Within r2SCAN+rVV10, lithium tetraiodoindate (LiInI4) (P2_1/c, no. 14) is found to have an E_hull of 0.0 meV/atom, a cohesion energy of 2.55 eV/atom, a D_calc of 4.61 g/cm3 and a formation energy per atom including spin-orbit coupling of -0.854 eV/atom. Within r2SCAN, Na3Ca3IO8 (R-3m, no. 166) is found to have an E_hull of 61 meV/atom, a cohesion energy of 4.27 eV/atom, a D_calc of 3.42 g/cm3 and a formation energy per atom including spin-orbit coupling of -2.037 eV/atom. Within r2SCAN+rVV10, K2PbZrTe4 (P2/m) is found to have an E_hull of 0.0 meV/atom, a cohesion energy of 3.65 eV/atom, a D_calc of 5.31 g/cm3 and a formation energy per atom including spin-orbit coupling of -1.004 eV/atom. Within r2SCAN, Na3Tb2DyS6 (C2/m, no. 12) (remark: 4f levels left out) is found to have an E_hull of 0.0 meV/atom and a D_calc of 4.51 g/cm3. Within r2SCAN+rVV10, GdDyBr6 (C2) (remark: 4f levels left out) is found to have an E_hull of 16 meV/atom, a D_calc of 4.77 g/cm3 and a total magnetization excluding the 4f moments of dysprosium of 7 μB per formula unit. Within r2SCAN, Na2ZnSnO4 (P2/m, no. 10) is found to have an E_hull of 32 meV/atom, a cohesion energy of 4.10 eV/atom, a D_calc of 5.35 g/cm3 and a formation energy per atom including spin-orbit coupling of -1.817 eV/atom. Sn2I3Br (P-3m1) was studied in r2SCAN+rVV10, where its E_hull equals 25 meV/atom, its cohesion energy equals 2.71 eV/atom, its D_calc equals 4.92 g/cm3 and its formation energy per atom including spin-orbit coupling equals -0.564 eV/atom. Ba5Ag2P (C2/c, no. 15) was studied in r2SCAN, where its E_hull equals 49 meV/atom, its cohesion energy equals 2.89 eV/atom and its D_calc equals 4.40 g/cm3.